First-principles data

## AgRhCuSi (space group F4̄3m), keeping the IrRhCuSi lattice
LDA results
calculated band gap: 0.00 eV

## amorphous 67.5SiO₂·24.5B₂O₃·7.9P₂O₅
r2SCAN+rVV10 results
remark: a learned potential made the glass
harmonic heat capacity (100 K): 0.280 J/(g K)
harmonic heat capacity (150 K): 0.428 J/(g K)
harmonic heat capacity (200 K): 0.559 J/(g K)
harmonic heat capacity (250 K): 0.671 J/(g K)
harmonic heat capacity (300 K): 0.769 J/(g K)
harmonic heat capacity (400 K): 0.923 J/(g K)

## SrBaNH (space group R3m)
PET-OMAD-S (machine-learned potential) results
volume: 21.0 Å³ per atom

## Rb₃TlV₂Cl₉ (space group C2/m)
r2SCAN+U+rVV10 shifted to the HSE06 gap results
calculated onset above band gap: 0.02 eV
onset of direct absorption at 10 per μm: 0.61 eV
direct absorption at 589 nm: 0.16 per μm

## SrNi₂B₂ (space group Cmcm)
r2SCAN results
wavelength (dip in reflectance): 420 nm
reflectance (dip in reflectance): 39 %

## Mo₂C(101) [Pbcn] grown on GaGeTe(0001) [R3̄m]
r2SCAN+rVV10 results
remark: this method failed a lab check: work of separation
work of separation: 1.58 J/m²

## C₂₄H₃₂N₆O₂S₄ (space group P1̄)
r2SCAN+SOC results
valence spin splitting: 0.00 meV
valence spin splitting coefficient α: 0.00 eV Å
conduction spin splitting: 0.00 meV
conduction spin splitting coefficient α: 0.00 eV Å

## YAG (Y₃Al₅O₁₂) (space group Ia3̄d), Cu_Y
r2SCAN with HSE06 band edges results
emission width at 300 K (hole capture at charge -2): 0.67 eV

## K₄Pa₃UO₁₂ (space group Im3̄m)
r2SCAN results
mean Bader charge (K): 0.86 e
mean Bader charge (Pa): 2.96 e
mean Bader charge (U): 2.81 e
mean Bader charge (O): -1.26 e

## walstromite (BaCa₂Si₃O₉), Ca_Ba, at the allowed chemical potentials that minimize its formation energy
r2SCAN with HSE06 band edges results
formation energy with Fermi level in mid gap: 0.33 eV

## Y₂GaSi₂ (space group P4/mbm), Zn_Ga, 1 out of 6
MS-PBEl results
density of states within about 0.4 eV of the Fermi level: 0.344 states/eV per atom

## FeMoO₄F (space group C2/c)
r2SCAN+U results
elastic constant (C44): 25.7 GPa
elastic constant (C55): 56.8 GPa
elastic constant (C66): 34.0 GPa
elastic constant (C15): 29.2 GPa
elastic constant (C25): -2.8 GPa
elastic constant (C35): -15.8 GPa

## rock-salt SrO, evaluated at temperature T = 600 K
r2SCAN results
cubic forces at classical thermal displacements percent of harmonic: 22
four phonon percent of heat carrying phonons scattering: 20
tunnelling percent of conductivity: 3

## ScNbNi₂Sn₂ (space group R3m)
r2SCAN+rVV10 results
magnetic moment: 0.00 μB per atom

## CsTl₂YF₆ (space group R3̄)
r2SCAN shifted to the HSE06 gap results
refractive index at 589 nm (across c): 1.65
refractive index at 589 nm (along c): 1.67

## Ca₄ZrTi₃Si₄O₂₀(112̄) slab (space group P1̄)
r2SCAN results
surface energy: 0.80 J/m²

## amorphous MgAl2O4, Te on Al's site, mean over sites
HSE06 results
remark: this method missed its lab check; a learned potential made the glass; often inside a band
vertical level above valence band (charge +2 to +3): -0.58 eV
vertical level below conduction band (charge +2 to +3): 5.76 eV
vertical level above valence band (charge +1 to +2): -0.43 eV
vertical level below conduction band (charge +1 to +2): 5.64 eV
vertical level above valence band (charge +1 to 0): 5.60 eV
vertical level below conduction band (charge +1 to 0): -0.43 eV

## PbO(100) [Pbcm] grown on SnNb₂O₆(100) [C2/c]
r2SCAN+rVV10 results
work of separation: 0.288 J/m²
shortest distance across: 3.58 Å
interface dipole: -0.218 eV

## ScCl₃·6H₂O (space group P2₁/c)
HSE06 results
calculated band gap: 6.21 eV

## CaAlIO₆ (space group P3̄1c)
r2SCAN results
mean Bader charge (Ca): 1.69 e
mean Bader charge (Al): 2.59 e
mean Bader charge (I): 3.67 e
mean Bader charge (O): -1.32 e

## K₄PtO₄ (space group I4/m)
r2SCAN results
volume: 18.1 Å³ per atom

## lacunar spinel GaMo₄S₈ (space group F4̄3m), geometry: r2SCAN
TASK results
calculated band gap: 0.23 eV

## Ni₃RuSi₄ (space group R3)
r2SCAN results
bulk modulus: 223 GPa

## ZnTiN₂ (space group P3m1)
HSE06 results
electronic permittivity: 8.97
refractive index: 2.99
birefringence: 0.418
reflectance below the gap: 0.249
electronic polarisability: 7.34 Å³ per formula unit